First-principles data

optB86b-vdW run on NbKO₃ (space group R3̄, no. 148) finished: cell volume (hexagonal axes, Z = 6) = 454.1 Å³
DFT (r2SCAN) run on Al₄Pt₂PbO₁₁ (space group P6₃mc, no. 186) finished: volume of the unit cell = 372.2 Å³, number of atoms in the cell = 36
DFT (r2SCAN) run on TcLaSiN (space group P4/nmm, no. 129) finished: cell volume (8 atoms) = 133.8 Å³
DFT (r2SCAN) run on Os₂Re₅B₄ (space group R3̄m, no. 166) finished: conventional cell volume (hexagonal axes, 33 atoms) = 383.1 Å³
DFT (r2SCAN) run on NiCuBaO₃ (space group P1̄, no. 2) finished: unit cell volume (Z = 2) = 176.9 Å³
DFT (PBEsol) run on SnHgAg₂TeSe₃ (space group Cm, no. 8) finished: volume of the conventional unit cell (16 atoms) = 457.9 Å³, volume per atom = 28.62 Å³
DFT (r2SCAN) run on MoNiCl₆ (space group R3̄, no. 148) finished: unit-cell volume (hexagonal axes) = 511.1 Å³, number of formula units Z = 3
DFT (r2SCAN) run on double perovskite RuGdSr₂O₆ finished: unit-cell volume (20 atoms) = 279.0 Å³
hybrid DFT (HSE06) run on Y6Ga2SeS11 (space group Cm) finished: unit cell volume = 921.4 Å³, number of atoms in the cell = 40
r2SCAN+rVV10 run on TlCu4Se3 (space group P4/mmm) finished: cell volume (Z = 1) = 151.5 Å³
DFT (r2SCAN) run on Ni₉NbTi₂ (space group R3̄m, no. 166) finished: unit cell volume (hexagonal axes) = 418.7 Å³, number of formula units Z = 3
PET-OMAD-S (machine-learned potential) run on SrBr₂ (space group P4₂/mnm, no. 136) finished: unit-cell volume = 228.0 Å³, number of formula units Z = 2
DFT (r2SCAN) run on CrV₆Ge (space group P3, no. 143) finished: unit-cell volume (Z = 3) = 313.6 Å³
DFT (r2SCAN) run on AlAu₄ (space group P4/mnc, no. 128) finished: unit cell volume = 372.4 Å³, number of formula units Z = 4
r2SCAN+D3(BJ)-ATM run on ordered BeZn₀.₅Cd₀.₅Se₂ (space group Pm, no. 6) finished: cell volume V (8 atoms) = 166.2 Å³
MACE-MPA-0 (machine-learned potential) run on AlGa₂N₂P (space group Imm2, no. 44) finished: conventional cell volume = 168.9 Å³, number of atoms in the cell = 12
r2SCAN+rVV10 run on NdBa₂N₂ (space group Immm, no. 71) finished: conventional cell volume (Z = 2) = 253.1 Å³, volume per atom = 25.31 Å³
DFT (r2SCAN) run on IrLaNaH₆ (space group F4̄3m, no. 216) finished: cell volume V = 400.0 Å³, number of atoms in the cell = 36
DFT (r2SCAN) run on BeHg₂CdTe₄ (space group I4̄, no. 82) finished: volume of the conventional unit cell = 505.9 Å³, number of formula units Z = 2
r2SCAN+U run on V₆O₇F₅ (space group P1, no. 1) finished: unit cell volume (18 atoms) = 194.0 Å³
hybrid DFT (HSE06) run on Y2AsTe (space group C2/m) finished: unit-cell volume (8 atoms) = 213.7 Å³, volume per atom = 26.71 Å³
DFT (PBEsol) run on elpasolite YLiCs₂Br₆ finished: cell volume V (40 atoms) = 1306 Å³
DFT (r2SCAN) run on ordered Cs₀.₅K₀.₅SCN (space group P1, no. 1) finished: unit cell volume (8 atoms) = 197.6 Å³
MACE-MPA-0 (machine-learned potential) run on body-centered cubic Pt finished: unit-cell volume (2 atoms) = 32.15 Å³, volume per atom = 16.07 Å³
DFT (r2SCAN) run on Cd₂Hg₂LaCs (space group P3̄m1, no. 164) finished: cell volume V (Z = 2) = 404.9 Å³, volume per atom = 33.74 Å³
r2SCAN+rVV10 run on rhombohedral CsGeCl3 (space group R3m) finished: unit cell volume (hexagonal axes, 15 atoms) = 461.7 Å³
DFT (r2SCAN) run on Ta2Mo2C3 (space group Cm) finished: unit cell volume (14 atoms) = 165.1 Å³
r2SCAN+rVV10 run on FeOCl·2H₂O (space group C2/c, no. 15) finished: unit cell volume = 450.7 Å³, number of formula units Z = 4, volume per atom = 12.52 Å³
TPSS run on Mg₆Sb₃As (space group R3̄m, no. 166) finished: unit cell volume (hexagonal axes) = 837.7 Å³, number of formula units Z = 3, volume per atom = 27.92 Å³
PET-MAD-S 1.6 (machine-learned potential) run on Nb₄AsP₃ (space group C2, no. 5) finished: unit cell volume = 262.1 Å³, number of formula units Z = 2, volume per atom = 16.38 Å³
DFT (r2SCAN) run on Cd₆SSe₅ (space group Cmmm, no. 65) finished: cell volume V (24 atoms) = 540.9 Å³
PET-MAD-S 1.6 (machine-learned potential) run on ordered Sn₀.₅Ge₀.₅ (space group F4̄3m, no. 216) finished: cell volume (8 atoms) = 232.7 Å³